DFT results

When Hf4AgGa (space group I422) is calculated with revTPSS, the electronic DOS in a window of about ±0.2 eV centered on the Fermi energy is 1.048 states/eV per atom.
When BiCd2Rb2As (space group P4mm) is calculated with r2SCAN+rVV10, the electron DOS effective mass is 0.37 m0, the conduction band effective density of states Nc at 300 K is 5.5e+18 cm^-3, the ΔE to next CB is 0.06 eV, the hole effective mass is 0.34 m0, the hole density-of-states effective mass is 1.6 m0 and the 300 K effective density of valence-band states NV is 5.1e+19 cm^-3.